crystal; symmetry; theory; distance between the nearest gold and selenium atoms [Å]; distance between the nearest bismuth and selenium atoms [Å]; distance between the nearest calcium and selenium atoms [Å]
CaBiAuSe3; P21/m; r2SCAN+rVV10; 2.60; 2.75; 2.97